Bi₆Te₁₆Zr₉ (space group P1̄) | r2SCAN+rVV10 | net moment: 0.00 μB/formula unit